Computed values

We ran r2SCAN shifted to the HSE06 gap on RbPt2O3 (space group R-3m) and found that its theoretical excess of the optical onset over the energy gap is 0.35 eV, its direct optical absorption onset E_onset at 10 μm⁻¹ is 3.11 eV, its coefficient of direct absorption for 589 nm light is 0.00 per μm and its ideal solar cell efficiency η (thickness L = 0.5 μm, direct absorption) is 9.6 %. When TlIrP₂O₈ (space group C2/m) is calculated with r2SCAN shifted to the HSE06 gap, the theoretical excess of the optical onset over the energy gap is 0.04 eV, the direct optical absorption onset E_onset at 10 μm⁻¹ is 1.31 eV and the ideal solar cell efficiency η (thickness L = 0.5 μm, direct absorption) is 31.5 %.